Computed values

According to r2SCAN meta-GGA, Rb₃CaZn₂F₉ (space group P3̄m1) has a computed smallest direct band-gap energy E_g,dir of 5.68 eV.

At the HSE06 hybrid DFT level, CsCuMgS₂ (space group Cmme) shows a computed smallest direct band-gap energy E_g,dir of 3.28 eV and a computed E_g (with SOC) of 3.27 eV.

According to r²SCAN+U, SrLaMnTaO₆ (space group P2₁) has a computed smallest direct band-gap energy E_g,dir of 3.07 eV.

According to HSE06 hybrid DFT, K₄SiS₄ (space group P4₂/nmc) has a computed smallest direct band-gap energy E_g,dir of 4.05 eV and a computed E_g (with SOC) of 4.05 eV.

At the r²SCAN+rVV10 level, PtGe₅As₂ (space group P1̄) shows a computed smallest direct band-gap energy E_g,dir of 0.20 eV.

According to HSE06 hybrid DFT, RbBaSb (space group F4̄3m) has a computed smallest direct band-gap energy E_g,dir of 2.31 eV and a computed E_g (with SOC) of 2.05 eV.

According to HSE06 hybrid DFT, CsRb4KBi2 (space group P-6m2) has a computed smallest direct band-gap energy E_g,dir of 0.38 eV and a computed E_g (with SOC) of 0.00 eV.

According to HSE06 hybrid DFT, PbNdInCl₆ (space group P3̄1c) (remark: 4f levels left out) has a computed smallest direct band-gap energy E_g,dir of 4.33 eV.

According to HSE06 hybrid DFT, Ca₂FeNiH₆ (space group Fm3̄m) has a computed smallest direct band-gap energy E_g,dir of 1.58 eV.

According to HSE06 hybrid DFT, RbTl₂UCl₈ (space group P2/m) has a computed smallest direct band-gap energy E_g,dir of 1.99 eV.

According to HSE06 hybrid DFT, TiSi₂O₆ (space group C2/c) has a computed smallest direct band-gap energy E_g,dir of 5.35 eV, a density ρ of 3.17 g/cm³ and an energy relative to competing phases of 39 meV atom⁻¹.

According to HSE06 hybrid DFT, NbOBr2Cl (space group C2) has a computed smallest direct band-gap energy E_g,dir of 3.11 eV and a computed E_g (with SOC) of 3.06 eV.